Simulation summary

| compound | space group | method | result |
|---|---|---|---|
| β-Sn | - | HSE | volume of the conventional unit cell 109.4 Å³; number of atoms in the cell 4 |
| matlockite-type BaFCl | - | SevenNet-l3i5 (machine-learned potential) | unit cell volume (6 atoms) 146.1 Å³ |
| Ga2SbBi | I-42d | r²SCAN | cell volume V (16 atoms) 486.0 Å³ |
| trigonal Tl6PbI10 | #163 | r2SCAN+rVV10 | cell volume (Z = 2) 1282 Å³ |
| WFeNiIr | I-4m2 | r²SCAN | unit cell volume 104.4 Å³; number of formula units Z 2 |
| rhombohedral CeMgPO | #166 | MACE-MPA-0 (machine-learned potential) | unit-cell volume (hexagonal axes) 455.2 Å³; number of atoms in the cell 24 |
| tetragonal HoPt8 | #139 | r²SCAN | unit cell volume (Z = 2) 288.5 Å³ |
| orthorhombic Sc2Se3 | #71 | PET-OMAD-S (machine-learned potential) | cell volume 235.0 Å³; number of formula units Z 2 |